Task: estimate the optB86b-vdW result for tetragonal Cr2Sn (I4/mmm).
Answer: density of states within about 0.2 eV of the Fermi level 0.861 states/eV per atom and mean Fermi velocity 3.199 10⁵ m/s